First-principles data

GeLa4Te3 (Pm-3m, No. 221) by r2SCAN+rVV10 -> volume of the conventional unit cell 264.2 Å³, number of atoms in the cell 8
Ba6ZrS8 (Fm-3m) by r2SCAN -> unit-cell volume (60 atoms) 1992 Å³
C15H19IN2O4S2 (P1, No. 1) by r2SCAN+rVV10 -> cell volume 443.3 Å³, number of formula units Z 1
C2MnN2 (P-43m, No. 215) by r2SCAN -> cell volume (Z = 2) 224.4 Å³